When CaRh2As2 (P4/nmm) is calculated with DFT (r2SCAN), the density of states at the Fermi energy is 0.52 per eV per atom. When YIn2Sn (I-4m2) is calculated with DFT (r2SCAN), the density of states at the Fermi energy is 0.43 per eV per atom. We ran DFT (r2SCAN) on Nb6NiCu (I4/mmm) and found that its density of states at the Fermi energy is 0.99 per eV per atom. We ran DFT (r2SCAN) on Y3MgCo8 (R3m) and found that its density of states at the Fermi energy is 0.89 per eV per atom.